Computed values

Formula, Space group, Theory, Remark, Result
Hg2NbCl7, Cm, r²SCAN+rVV10, -, cell volume V (20 atoms) 534.2 Å³
intermetallic Mg2Y, P63/mmc, MACE-MPA-0 (machine-learned potential), -, conventional cell volume (Z = 2) 159.3 Å³; volume per atom 26.55 Å³
Cu2InGaSe2S2, Fmm2, SevenNet-0 (machine-learned potential), -, unit cell volume 705.3 Å³; number of atoms in the cell 32
Ga4Pb4GeS12, P-421c, rVV10, -, cell volume V 1019 Å³; number of formula units Z 2; volume per atom 24.26 Å³
intermetallic PtZn, Pmmn, HSE12s, -, unit-cell volume (Z = 2) 58.56 Å³
intermetallic MnZn6Ga2, C2/m, r2SCAN, -, conventional cell volume (18 atoms) 262.4 Å³; volume per atom 14.58 Å³
Ta2NiS5 (tantalum nickel sulfide), Cmcm, HSE06, -, volume of the unit cell (Z = 4) 711.7 Å³
NaBr3 (sodium bromide), P-1, PBEsol, doubtful: it relaxed to a cell whose proportions differ from the given one's by over 8%, unit cell volume (8 atoms) 264.2 Å³